{"compound": "rhombohedral germanium telluride", "system": "temperature: 900, bands: hse06, carriers: electrons, doping: 19", "method": "strained cells' stresses (r²SCAN)", "input longitudinal modulus for the AMSET calculation [GPa]": 63}
{"compound": "Ga4SnO8", "space_group": "C2/m", "method": "strained cells' stresses (r²SCAN)", "input longitudinal modulus for the AMSET calculation [GPa]": 262}
{"compound": "AgZn2InTe4", "space_group": "I-42m", "method": "strained cells' stresses (r²SCAN)", "input longitudinal modulus for the AMSET calculation [GPa]": 71}
{"compound": "antifluorite beryllium carbide", "method": "strained cells' stresses (r²SCAN+rVV10)", "input longitudinal modulus for the AMSET calculation [GPa]": 533}
{"compound": "Y4C3", "space_group": "I-43d", "system": "temperature: 600, bands: hse06, carriers: holes, doping: 19", "method": "strained cells' stresses (r²SCAN)", "input longitudinal modulus for the AMSET calculation [GPa]": 119}
{"compound": "Cu2Ga2Te3Se", "space_group": "C2", "method": "strained cells' stresses (r²SCAN+rVV10)", "input longitudinal modulus for the AMSET calculation [GPa]": 100}
{"compound": "CuScOSe", "space_group": "P4/nmm", "system": "temperature: 600, bands: hse06, carriers: holes, doping: 21", "method": "strained cells' stresses (r²SCAN)", "input longitudinal modulus for the AMSET calculation [GPa]": 150}
{"compound": "Ag2GaAlS4", "space_group": "I-4", "method": "strained cells' stresses (r²SCAN)", "input longitudinal modulus for the AMSET calculation [GPa]": 96}